DFT results

Compound & Symmetry & Method & Largest spin moment on one atom [μB] \\
\hline
SmCuO2 & R-3m & HSE06 hybrid DFT & 5.019 \\